Computed values

[DFT (r2SCAN)] CaInO (calcium indium oxide) (space group P4/mmm, no. 123): unit-cell volume (Z = 3) = 169.1 Å³, volume per atom = 18.79 Å³
[r2SCAN+U] tetragonal Ba2CoSi2O7: volume of the unit cell (Z = 2) = 367.7 Å³
[DFT (r2SCAN)] NiPt2Se4 (nickel platinum selenide) (space group Fd-3m, no. 227): unit cell volume (Z = 8) = 1100 Å³, volume per atom = 19.65 Å³
[DFT (r2SCAN)] intermetallic Ti3Pd2Al3 (space group Pmmm, no. 47): cell volume V (8 atoms) = 123.6 Å³, volume per atom = 15.45 Å³